First-principles data

orthorhombic SnZnNaAs (space group P2_12_12_1) by r2SCAN → cell volume (Z = 4) 374.1 Å³
trigonal Hf2CBr2 (space group P-3m1) by r2SCAN+D4 → cell volume 98.60 Å³, number of atoms in the cell 5
cubic Cu2Cr6CN (space group Fm-3m) by CHGNet 0.3.0 (machine-learned potential) → cell volume 439.3 Å³, number of formula units Z 4
Ge2SSe (space group Amm2) by LDA → cell volume 159.4 Å³, number of formula units Z 2
HfSnO4 (space group P-4m2) by SevenNet-l3i5+D3(BJ) (machine-learned potential) → cell volume (6 atoms) 68.62 Å³
tetragonal V2LuYO8 (space group I-4m2) by r2SCAN → cell volume (24 atoms) 312.6 Å³
tetragonal TaCu2RbO5 (space group P4/mmm) by r2SCAN+rVV10 → cell volume 125.0 Å³, number of formula units Z 1
cubic Co2Zr (space group Fd-3m) by revTPSS → cell volume (Z = 8) 316.4 Å³, volume per atom 13.18 Å³
tetragonal stannic sulfide (space group I4/mmm) by LDA → cell volume (Z = 4) 237.2 Å³, volume per atom 19.76 Å³
triclinic VSrSbO6 (space group P1) by PET-OMat-S (machine-learned potential) → cell volume (9 atoms) 130.9 Å³
monoclinic Hg2As3Cl (space group C2/c) by r2SCAN+rVV10 → cell volume (24 atoms) 592.6 Å³
monoclinic Si2AsNO (space group P2_1) by LDA → cell volume 150.7 Å³, number of formula units Z 2
ZrIrP (space group F-43m) by PBEsol → cell volume (Z = 4) 213.7 Å³, volume per atom 17.81 Å³
monoclinic Sr6AsP3 (space group Cm) by HSE06 (remark: doubtful: it relaxed to a cell whose proportions differ from the given one's by over 8%) → cell volume 643.3 Å³, number of formula units Z 2, volume per atom 32.17 Å³
monoclinic Ca9Te2Se (space group C2/m) by r2SCAN → cell volume 932.7 Å³, number of formula units Z 2
Sn4BNS2 (space group P-3m1) by PET-OMat-S (machine-learned potential) → cell volume 158.4 Å³, number of atoms in the cell 8
hexagonal Ni2Co3Th (space group P6/mmm) by r2SCAN+rVV10 → cell volume (6 atoms) 83.10 Å³, volume per atom 13.85 Å³
orthorhombic Fe10V2Lu (space group Immm) by PBE → cell volume 329.9 Å³, number of formula units Z 2
orthorhombic CoHoSi2 (space group Cmcm) by r2SCAN → cell volume (16 atoms) 253.6 Å³
orthorhombic Cu3Dy2CsS5 (space group Cmcm) by r2SCAN+rVV10 → cell volume 912.1 Å³, number of formula units Z 4
Ag3Sn (space group Pmmn) by PBE → cell volume 155.0 Å³, number of formula units Z 2
monoclinic NpYBa2O6 (space group C2/m) by r2SCAN+U → cell volume 327.6 Å³, number of atoms in the cell 20
orthorhombic TlK2PO4 (space group Imm2) by HSE06 → cell volume (Z = 2) 283.6 Å³
cubic Co11Si5 (space group Pm-3m) by LDA → cell volume 161.4 Å³, number of atoms in the cell 16